Al3 Co1 Y1 (space group Pnma)
functional: r2SCAN meta-GGA
interband contribution to ε_2 at 0.5 eV: 59
interband contribution to ε_2 at 0.75 eV: 52
interband contribution to ε_2 at 1 eV: 36
interband contribution to ε_2 at 1.25 eV: 23
interband contribution to ε_2 at 1.5 eV: 16
interband contribution to ε_2 at 2 eV: 13

Hf1 Ni2 Si1 (space group P63/mmc)
functional: r2SCAN meta-GGA
interband contribution to ε_2 at 0.5 eV: 3.0
interband contribution to ε_2 at 0.75 eV: 12
interband contribution to ε_2 at 1 eV: 33
interband contribution to ε_2 at 1.25 eV: 31
interband contribution to ε_2 at 1.5 eV: 20
interband contribution to ε_2 at 2 eV: 12

BaSn4Sb2 (space group R-3m)
functional: r2SCAN+rVV10
interband contribution to ε_2 at 3 eV: 18
interband contribution to ε_2 at 5 eV: 3.8

Mo4 Ta3 (space group R-3m)
functional: r2SCAN meta-GGA
interband contribution to ε_2 at 3 eV: 22
interband contribution to ε_2 at 5 eV: 21

Al1 Ru2 Y2 (space group Cmce)
functional: r2SCAN meta-GGA
interband contribution to ε_2 at 3 eV: 15
interband contribution to ε_2 at 5 eV: 6.7

Ce1 Rh3 (space group Pm-3m)
functional: r2SCAN meta-GGA
interband contribution to ε_2 at 0.5 eV: 16
interband contribution to ε_2 at 0.75 eV: 42
interband contribution to ε_2 at 1 eV: 38
interband contribution to ε_2 at 1.25 eV: 37
interband contribution to ε_2 at 1.5 eV: 55
interband contribution to ε_2 at 2 eV: 18

B2 Mo1 Ti1 (space group Pmc21)
functional: r2SCAN meta-GGA
interband contribution to ε_2 at 0.5 eV: 49
interband contribution to ε_2 at 0.75 eV: 52
interband contribution to ε_2 at 1 eV: 44
interband contribution to ε_2 at 1.25 eV: 32
interband contribution to ε_2 at 1.5 eV: 30
interband contribution to ε_2 at 2 eV: 24

Sn2 Zr3 (space group P4/mbm)
functional: r2SCAN meta-GGA
interband contribution to ε_2 at 3 eV: 13
interband contribution to ε_2 at 5 eV: 9.6

C2 Ti1 V3 Zn2 (space group P3m1)
functional: r2SCAN meta-GGA
interband contribution to ε_2 at 3 eV: 15
interband contribution to ε_2 at 5 eV: 11

In1 Zn3 Zr2 (space group Fmmm)
functional: r2SCAN meta-GGA
interband contribution to ε_2 at 3 eV: 11
interband contribution to ε_2 at 5 eV: 9.1

Ca6 N1 Zn16 (space group Im-3m)
functional: r2SCAN meta-GGA
interband contribution to ε_2 at 0.5 eV: 78
interband contribution to ε_2 at 0.75 eV: 57
interband contribution to ε_2 at 1 eV: 41
interband contribution to ε_2 at 1.25 eV: 42
interband contribution to ε_2 at 1.5 eV: 38
interband contribution to ε_2 at 2 eV: 21

Au3 Cu1 Pt1 (space group C2/c)
functional: r2SCAN meta-GGA
interband contribution to ε_2 at 0.5 eV: 59
interband contribution to ε_2 at 0.75 eV: 27
interband contribution to ε_2 at 1 eV: 15
interband contribution to ε_2 at 1.25 eV: 17
interband contribution to ε_2 at 1.5 eV: 17
interband contribution to ε_2 at 2 eV: 14

Ga2 Ir1 Rh1 (space group P4/mmm)
functional: r2SCAN meta-GGA
interband contribution to ε_2 at 0.5 eV: 25
interband contribution to ε_2 at 0.75 eV: 23
interband contribution to ε_2 at 1 eV: 23
interband contribution to ε_2 at 1.25 eV: 22
interband contribution to ε_2 at 1.5 eV: 17
interband contribution to ε_2 at 2 eV: 16

Nd2Ni7P4 (space group Pmn21)
functional: r2SCAN meta-GGA
interband contribution to ε_2 at 0.5 eV: 76
interband contribution to ε_2 at 0.75 eV: 42
interband contribution to ε_2 at 1 eV: 31
interband contribution to ε_2 at 1.25 eV: 27
interband contribution to ε_2 at 1.5 eV: 21
interband contribution to ε_2 at 2 eV: 14

W13Mo3 (space group Amm2)
functional: r2SCAN meta-GGA
interband contribution to ε_2 at 0.5 eV: 20
interband contribution to ε_2 at 0.75 eV: 27
interband contribution to ε_2 at 1 eV: 20
interband contribution to ε_2 at 1.25 eV: 17
interband contribution to ε_2 at 1.5 eV: 19
interband contribution to ε_2 at 2 eV: 27

ordered Ba0.2Ca0.8Zn (space group P4/mmm)
functional: r2SCAN meta-GGA
interband contribution to ε_2 at 3 eV: 5.4
interband contribution to ε_2 at 5 eV: 3.6

Br2 La2 P1 (space group P-3m1)
functional: r2SCAN+rVV10
interband contribution to ε_2 at 3 eV: 4.4
interband contribution to ε_2 at 5 eV: 3.1

Au1 Ga1 Zr2 (space group P4/mmm)
functional: r2SCAN meta-GGA
interband contribution to ε_2 at 0.5 eV: 43
interband contribution to ε_2 at 0.75 eV: 29
interband contribution to ε_2 at 1 eV: 32
interband contribution to ε_2 at 1.25 eV: 30
interband contribution to ε_2 at 1.5 eV: 19
interband contribution to ε_2 at 2 eV: 20

Ni3 Pt1 (space group Pmm2)
functional: r2SCAN meta-GGA
interband contribution to ε_2 at 0.5 eV: 109
interband contribution to ε_2 at 0.75 eV: 49
interband contribution to ε_2 at 1 eV: 40
interband contribution to ε_2 at 1.25 eV: 42
interband contribution to ε_2 at 1.5 eV: 34
interband contribution to ε_2 at 2 eV: 21

F6 Fr1 Zn2 (space group P-31m)
functional: r2SCAN meta-GGA
interband contribution to ε_2 at 3 eV: 0.15
interband contribution to ε_2 at 5 eV: 0.03

Cu3 Zn13 (space group Amm2)
functional: r2SCAN meta-GGA
interband contribution to ε_2 at 3 eV: 18
interband contribution to ε_2 at 5 eV: 3.7

Au1 Co1 V6 (space group Pm-3)
functional: r2SCAN meta-GGA
interband contribution to ε_2 at 3 eV: 17
interband contribution to ε_2 at 5 eV: 8.2

Ba2 Cu1 N2 (space group I4/mmm)
functional: r2SCAN meta-GGA
interband contribution to ε_2 at 0.5 eV: 7.2
interband contribution to ε_2 at 0.75 eV: 1.2
interband contribution to ε_2 at 1 eV: 1.0
interband contribution to ε_2 at 1.25 eV: 10
interband contribution to ε_2 at 1.5 eV: 6.6
interband contribution to ε_2 at 2 eV: 1.9

SrCa2Pt9 (space group R-3m)
functional: r2SCAN meta-GGA
interband contribution to ε_2 at 3 eV: 10
interband contribution to ε_2 at 5 eV: 5.3